At the at 0 K, r²SCAN level, BeCdSe2 (space group Pna2_1) shows a maximum r_ij^S of 2.19 pm/V, a maximum ratio of clamped n³r to the dielectric constant in the field direction of 3.46 pm/V and a clamped Pockels figure of merit n³r maximised over direction of 33.48 pm/V.